First-principles data

- HfZrPtS₆ in #156: r2SCAN+D3(BJ) average electron effective mass 0.65 m_e
- Ti₂VC₂ in #12, neutral Va_V defect, 30-atom cell: r²SCAN (remark: doubtful: the average over energy may be far from the value at the Fermi level itself, and can even change the other way) electronic density of states near the Fermi level (within about 0.4 eV) 0.509 states/eV per atom
- Sc₇Ti₄N₁₂ in #2: r²SCAN atomization energy per atom 6.53 eV/atom, density of states at the Fermi level 0.112 per eV per atom
- YMnB in #129: r2SCAN+rVV10 shear modulus of elasticity 54.6 GPa, Young's modulus (Y) 133 GPa, Poisson ratio (ν) 0.22, volumetric mass density 5.17 g/cm³, bulk modulus of elasticity 78.4 GPa, universal anisotropy index (5G_V/GR + KV/KR − 6) 0.36
- tritin tetroxide in #14: r2SCAN+rVV10 centroid of the Sn-projected phonon DOS 165 cm⁻¹, centroid of the O-projected phonon DOS 433 cm⁻¹
- RuNi₃Cu₄ in #35: HSE06 net magnetic moment μ 0.6 Bohr magnetons per atom
- LuAu₂ in #139: revPBE lattice constant a 3.713 Å, lattice parameter c 9.043 Å; vs expt.: a = 3.623, c = 8.875 Å (MoSi2 type)
- C₈H₆Br₂CdN₄ in #63: r2SCAN+rVV10 energy above hull (E_hull) 310 meV per atom, atomization energy per atom 4.75 eV/atom, volumetric mass density 2.64 g/cm³